Task: estimate the r2SCAN+rVV10 result for Au1 Sr1 (space group Pm-3m, #221).
Answer: unit-cell volume 53.88 Å³ and number of atoms in the cell 2

Q: What does r2SCAN+rVV10 give for Ag2 Hg1 Se3 Si1 Te1 (space group Cm, #8)?
A: The conventional cell volume is 422.2 Å³, the number of atoms in the cell is 16 and the volume per atom is 26.39 Å³.

Q: What does r2SCAN meta-GGA give for Co1 Zn11 Zr1 (space group C2/m, #12)?
A: The unit cell volume is 370.5 Å³ and the number of formula units Z is 2.

Task: estimate the vdW-DF-cx result for 6R-PbI₂.
Answer: volume of the conventional unit cell (hexagonal axes, 9 atoms) 377.6 Å³

Q: What does PET-OMat-S (machine-learned potential) give for CaPbSn4 (space group Immm)?
A: The cell volume V is 343.9 Å³ and the number of formula units Z is 2.

Q: What does r2SCAN+rVV10 give for MoRe2Se4 (space group P1)?
A: The volume of the conventional unit cell (Z = 2) is 295.1 Å³ and the volume per atom is 21.08 Å³.

Q: What does r2SCANh give for Ag1 Bi1 Ra1 Te3 (space group Cmcm, #63)?
A: The unit cell volume (Z = 4) is 825.6 Å³ and the volume per atom is 34.40 Å³.

Task: estimate the MACE-MPA-0 (machine-learned potential) result for As1 Cu1 Ge1 Se1 (space group R3m, #160).
Answer: volume of the unit cell (hexagonal axes, Z = 3) 269.2 Å³

Q: What does DFT (PBEsol) give for Al1 In3 N1 P3 (space group Pmm2, #25)?
A: The cell volume V is 166.4 Å³ and the number of atoms in the cell is 8.

Q: What does DFT (PBE) give for Lu1 O6 Ta1 Ti1 (space group Cc, #9)?
A: The cell volume V is 425.2 Å³ and the number of formula units Z is 4.

Q: What does r2SCAN meta-GGA give for Li2NiF4 (space group Imma)?
A: The cell volume is 281.7 Å³ and the number of formula units Z is 4.

Q: What does DFT (PBEsol) give for La1 P1 Pd1 (space group P6₃/mmc, #194)?
A: The conventional cell volume is 122.4 Å³ and the number of formula units Z is 2.

Task: estimate the DFT (PBEsol) result for Cu1 Mo3 Ti4 (space group Pmmm, #47).
Answer: unit cell volume (Z = 1) 119.8 Å³ and volume per atom 14.97 Å³

Task: estimate the DFT (PBEsol) result for Pd1 Sr2 (space group I4/mmm, #139).
Answer: unit cell volume 197.9 Å³ and number of formula units Z 2

Q: What does r2SCAN meta-GGA give for Fe1 Ni2 Pt1 (space group P4/mmm, #123)?
A: The volume of the unit cell is 49.04 Å³, the number of atoms in the cell is 4 and the volume per atom is 12.26 Å³.

Q: What does OFR2 give for Al1 Mo2 Rh1 (space group P4/mmm, #123)?
A: The volume of the unit cell (4 atoms) is 58.46 Å³ and the volume per atom is 14.62 Å³.

Task: estimate the SevenNet-l3i5 (machine-learned potential) result for K2InBiCl6 (space group R3).
Answer: unit-cell volume (hexagonal axes) 1068 Å³, number of formula units Z 3 and volume per atom 35.61 Å³

Task: estimate the DFT (PBEsol) result for Hg1 Pb4 S5 (space group R-3m, #166).
Answer: volume of the conventional unit cell (hexagonal axes) 736.3 Å³, number of formula units Z 3 and volume per atom 24.54 Å³

Task: estimate the DFT (PBEsol) result for Ag1 Sc4 Sn4 Zn3 (space group Imm2, #44).
Answer: unit cell volume (Z = 2) 469.5 Å³

Task: estimate the SevenNet-0 (machine-learned potential) result for Ag2TaNbO6 (space group R-3).
Answer: unit-cell volume (hexagonal axes) 377.1 Å³ and number of formula units Z 3

Task: estimate the r2SCAN meta-GGA result for In1 N6 Re3 (space group P6₃22, #182).
Answer: cell volume (Z = 2) 236.6 Å³

Task: estimate the MACE-MPA-0 (machine-learned potential) result for Hf1 S4 Sn1 (space group Cm, #8).
Answer: unit cell volume 617.9 Å³, number of atoms in the cell 24 and volume per atom 25.74 Å³

Q: What does r2SCAN meta-GGA give for Fe1 O6 Sc3 (space group Cmc2₁, #36) (remark: not the ground state)?
A: The unit cell volume is 446.0 Å³ and the number of atoms in the cell is 40.

Task: estimate the DFT (PBEsol) result for AlB2-type NbB₂ (space group P6/mmm, #191).
Answer: unit cell volume 27.30 Å³ and number of formula units Z 1